Computed values

Q: What does DFT (PBEsol) give for triclinic Sr$_4$Ca$_4$Mg$_3$Ag [P1, #1] (under an applied pressure of 4 GPa) (remark: doubtful: the cells may differ in a second way, such as a distortion that only some of them made, so their differences needn't come from the stated change)?
A: The density of states within about 0.4 eV of the Fermi energy is 0.931 states/eV per atom.